compound  space group  method  DOS at E$_F$ [per eV per atom]
CeCu₂Al₃  P6/mmm, no. 191  DFT (r2SCAN)  0.40